crystal  symmetry  case  theory  Sommerfeld coefficient γ [mJ/(mol K²)]  experimental value
(0 1 0)-oriented Y6Rh5Cu surface  #65  7.2 Å film  PBEsol+DMFT  19.70  -
V5Mo  #12  -  PBEsol+DMFT  27.348  -
Mn3Co5  #25  +4.5% biaxial strain in the (001) plane  PBEsol+DMFT  62.320  -
(1 0 0)-oriented HfTi2N2 surface  #71  4.6 Å film  PBEsol+DMFT  9.605  -
Ba4CuAgO8  #65  -  PBEsol+DMFT  3.30  -
cubic tetranickel nitride (Ni4N)  -  +2.4% biaxial strain in the (001) plane, other dimensions held  PBEsol+DMFT  30.055  -
MnRu3Co2  Amm2  -  PBEsol+DMFT  23.640  -
Mo2V2C3  #160  -  PBEsol+DMFT  11.914  -
Co3Ni  #123  -  PBEsol+DMFT  52.80  -
MgNb2B6  #191  -  PBEsol+DMFT  4.122  -
CrCo7Rh  #44  -  PBEsol+DMFT  87.741  -
2H-niobium diselenide (NbSe2)  -  +4.5% shear strain between [1-100] and [0001]  PBEsol+DMFT  8.367  unstrained NbSe2 (2H, P63/mmc): Sommerfeld coefficient 18.51 mJ/(mol K²)